compound; space group; system; functional; remark; result
AuRhF6; C2/m, no. 12; -; r2SCAN+rVV10; -; "hull distance 102 meV atom⁻¹; atomization energy per atom 3.26 eV/atom; ρ_calc 6.75 g cm⁻³; formation energy E_f calculated with spin–orbit coupling (SOC) -1.402 eV/atom"
Ir3Si4; Pnma, no. 62; La at infinite dilution; r²SCAN; it replaces Si; "solution energy at the solubility limit 4.38 eV; misfit volume ΔV 19.3 Å³ per solute atom"
Bi2Ge2Se5; P-3m1, no. 164; V_Se, Wyckoff position 2d (1/3, 2/3, 0.41), most favorable growth conditions for the defect; r2SCAN+rVV10 with HSE06 band edges; "further charges may be stable; By its imaginary polar vibration the perfect crystal would distort at 0 K, and these numbers are for the undistorted form"; E_form (E_F at midgap) 0.86 eV
C12H14Cl4CuF2N2; P21/c, no. 14; -; r2SCAN+rVV10; -; "hull distance 167 meV atom⁻¹; atomization energy per atom 4.54 eV/atom; ρ_calc 1.88 g cm⁻³"
BaCuAgSb2; I-4m2, no. 119; -; r2SCAN+rVV10; -; "real relative permittivity (n² − k²) at 633 nm 4.8; Im(ε) at 633 nm 16"
Ag2F(01-11)/MgF2(110) stack; -; -; r2SCAN+rVV10; this method failed a lab check: work of separation; W_sep 1.20 J m-2
Sc6MoSb2; P-62m, no. 189; -; r²SCAN; metallic, and in good metals electrons carry most of the heat; "Pugh ratio (K/G) 1.62; longitudinal wave velocity 5.32 km/s; shear-wave speed c_s 3.10 km/s; mean sound velocity v_m 3.44 km/s; T_D 361 K; glass limit of κ_lat 0.80 W/(m K)"
cubic Laves phase LaAl2; -; -; r²SCAN; -; "color coordinate L* 82; a* -4; color parameter b* 1; C*_ab 4"